According to r²SCAN, Ru4NiAl5 (C2/m, no. 12) (+3% uniaxial strain along [010]) has a density of electronic states g(E) within roughly 0.2 eV on either side of the Fermi level of 0.440 states/eV per atom, a strain energy of 11.07 meV per atom and a longitudinal stress in uniaxial tension (+) or compression (−) of 9.029 GPa. According to GGA-PBEsol, L12 TiCo3 (Pm-3m) (+3% biaxial strain in the (110) plane, other dimensions held) (remark: doubtful) has a density of electronic states g(E) within roughly 0.2 eV on either side of the Fermi level of 1.159 states/eV per atom. At the BEEF-vdW level, Ba2Zn3 (R-3m, no. 166) (on the lattice of Ba2Au3) shows a density of electronic states g(E) within roughly 0.2 eV on either side of the Fermi level of 1.167 states/eV per atom. According to r2SCAN+SOC, BaCaNb2O6 (Fm-3m) (at 7.5 GPa) has a density of electronic states g(E) within roughly 0.2 eV on either side of the Fermi level of 0.231 states/eV per atom. At the rMS-RPBEl level, delta-WN (P-6m2) (+3.6% shear strain between [1-100] and [11-20]) shows a density of electronic states g(E) within roughly 0.2 eV on either side of the Fermi level of 0.507 states/eV per atom, an average band velocity magnitude at EF of 7.210 10⁵ m/s, a strain energy of 10.14 meV per atom and a shear stress of 8.595 GPa. According to LDA, CoNi2Ga (P4/mmm) has a density of electronic states g(E) within roughly 0.2 eV on either side of the Fermi level of 1.239 states/eV per atom, an average band velocity magnitude at EF of 1.882 10⁵ m/s, a degree of spin polarisation around EF of -70.97 % and a largest local magnetic moment (spin contribution) of 1.222 μ_B. At the r²SCAN level, Ni2Cu3 (Immm) (+1% biaxial strain in the (100) plane) shows a density of electronic states g(E) within roughly 0.2 eV on either side of the Fermi level of 0.885 states/eV per atom and a largest local magnetic moment (spin contribution) of 0.476 μ_B. At the BLYP level, La3Zn2Ga (P4/mmm, no. 123) (+0.75% biaxial strain in the (100) plane) shows a density of electronic states g(E) within roughly 0.2 eV on either side of the Fermi level of 1.167 states/eV per atom, a strain energy of 0.759 meV per atom and a mean in-plane normal stress in the tension-positive convention of 0.525 GPa. At the r²SCAN level, CdAu2Al (P4/mmm, no. 123) shows a density of electronic states g(E) within roughly 0.2 eV on either side of the Fermi level of 0.247 states/eV per atom and an average band velocity magnitude at EF of 12.32 10⁵ m/s. At the r2SCAN+D3(BJ) level, HfTiSe2Te2 (P2/m, no. 10) (-1% uniaxial strain along [010]) shows a density of electronic states g(E) within roughly 0.2 eV on either side of the Fermi level of 0.220 states/eV per atom, a strain energy of 0.390 meV per atom and a longitudinal stress in uniaxial tension (+) or compression (−) of -0.593 GPa. At the OFR2 level, Ca2In6Cd (P-3m1, no. 164) (on the lattice of Sr2In6Cd) shows a density of electronic states g(E) within roughly 0.2 eV on either side of the Fermi level of 0.408 states/eV per atom. At the AM05 level, LuTiAl6 (P4/mmm, no. 123) shows a density of electronic states g(E) within roughly 0.2 eV on either side of the Fermi level of 0.357 states/eV per atom. At the GGA-PBEsol level, RbMoTeO6 (P312) (+0.5% uniaxial strain along [0001]) shows a density of electronic states g(E) within roughly 0.2 eV on either side of the Fermi level of 0.194 states/eV per atom, a strain energy of 0.043 meV per atom and a longitudinal stress in uniaxial tension (+) or compression (−) of 0.147 GPa. At the r²SCAN level, C49 HfSi2 (Cmcm, no. 63) (+1.5% biaxial strain in the (010) plane) shows a density of electronic states g(E) within roughly 0.2 eV on either side of the Fermi level of 0.231 states/eV per atom, a strain energy of 6.638 meV per atom and a mean in-plane normal stress in the tension-positive convention of 4.395 GPa. According to vdW-DF-C09, MnFe2Co3 (P4/mmm, no. 123) has a density of electronic states g(E) within roughly 0.2 eV on either side of the Fermi level of 0.569 states/eV per atom, a degree of spin polarisation around EF of 14.54 % and a largest local magnetic moment (spin contribution) of 2.906 μ_B. According to r²SCAN, Ca3Al4Zn2 (P-62m) (remark: doubtful) has a density of electronic states g(E) within roughly 0.2 eV on either side of the Fermi level of 0.426 states/eV per atom. At the LDA level, Hf3CN2 (Immm, no. 71) shows a density of electronic states g(E) within roughly 0.2 eV on either side of the Fermi level of 0.261 states/eV per atom. According to LDA, NiAs-type NbS (P6_3/mmc, no. 194) has a density of electronic states g(E) within roughly 0.2 eV on either side of the Fermi level of 0.648 states/eV per atom and an average band velocity magnitude at EF of 5.449 10⁵ m/s. According to GGA-PBEsol, Co7Ag (Fmm2, no. 42) has a density of electronic states g(E) within roughly 0.2 eV on either side of the Fermi level of 0.942 states/eV per atom, a degree of spin polarisation around EF of -66.58 % and a largest local magnetic moment (spin contribution) of 1.618 μ_B. At the GGA-PBEsol level, Pd (Fm-3m, no. 225) shows a density of electronic states g(E) within roughly 0.2 eV on either side of the Fermi level of 2.217 states/eV per atom, an average band velocity magnitude at EF of 2.952 10⁵ m/s and an energy relative to the body-centred cubic (bcc) structure of -53.60 meV per atom. At the r2SCAN+rVV10 level, L12 Fe3Pt (Pm-3m, no. 221) (-2.4% biaxial strain in the (110) plane) shows a density of electronic states g(E) within roughly 0.2 eV on either side of the Fermi level of 0.734 states/eV per atom, an average band velocity magnitude at EF of 3.599 10⁵ m/s, a degree of spin polarisation around EF of -68.57 %, a largest local magnetic moment (spin contribution) of 3.073 μ_B, a strain energy of 0.450 meV per atom and a mean in-plane normal stress in the tension-positive convention of -3.024 GPa. Experimentally, unstrained Fe3Pt (Cu3Au type, Pm-3m) has an ordered moment of 2.7 μB (for Fe, 4.2 K, atomically ordered). According to r²SCAN, LiSnP (P6_3mc, no. 186) (on the lattice of LiZnP) (remark: doubtful) has a density of electronic states g(E) within roughly 0.2 eV on either side of the Fermi level of 0.346 states/eV per atom. At the r²SCAN level, Ti2AgAl3 (Cmmm, no. 65) shows a density of electronic states g(E) within roughly 0.2 eV on either side of the Fermi level of 0.479 states/eV per atom, a direction-averaged ωp of 3.690 eV and a (ρλ)_avg over directions of 17.81 10⁻¹⁶ Ω m². At the BEEF-vdW level, ZnLaPtAu (R3m, no. 160) (on the lattice of MgLaPtAu) shows a density of electronic states g(E) within roughly 0.2 eV on either side of the Fermi level of 0.466 states/eV per atom and an average band velocity magnitude at EF of 5.883 10⁵ m/s.